Computed values

r2SCAN+rVV10 run on LiH2At (space group Cmcm) finished: effective electron mass in the a direction = 0.28 m_0, electron effective mass along c = 0.69 m_0, electron m* (∥ b) = 1.0 m_0
r2SCAN run on CdAsP (space group I212121) finished: effective electron mass in the a direction = 0.12 m_0, electron effective mass along c = 0.48 m_0, electron m* (∥ b) = 0.96 m_0
PET-OMat-S (machine-learned potential) run on Ir4FeLa2Si3 (space group P-4m2) (remark: not the ground state) finished: volume = 18 Å³/atom
r2SCAN+rVV10 with HSE06 band edges run on Ta(110)/rhombohedral Al2O3(0001) interface, fit 3 (remark: this method failed a lab check: a barrier's change between two metals on one substrate) finished: electron injection barrier = 3.95 eV, hole injection barrier = 4.25 eV
r2SCAN+D3(BJ)-ATM run on 15R-silicon carbide, Mg replacing Si (site 4 of 5), 1/35 substitution finished: cell spin magnetic moment = 2 μB, highest spin moment of any atom = 0.340 μB
r2SCAN run on Sc2RhAu (space group P4/mmm) finished: average Bader volume of Sc = 10.6 Å3, average Bader volume of Rh = 24.4 Å3, average Bader volume of Au = 26.4 Å3
r2SCAN+rVV10 run on P21/c As2Se3(010) on P4/nmm BiOI(001) finished: work of separation = 0.22 J/m2, shortest interatomic distance across the interface = 3.48 Å, interface dipole Δ = 0.02 eV
r2SCAN run on Zn3Ti4Y2N3 (space group C2/c) finished: Y 4d partial density of states at the Fermi level per eV per Y atom = 0.46, Ti 3d partial density of states at the Fermi level per eV per Ti atom = 0.68, Zn 3d partial density of states at the Fermi level per eV per Zn atom = 0.012, N 2p partial density of states at the Fermi level per eV per N atom = 0.067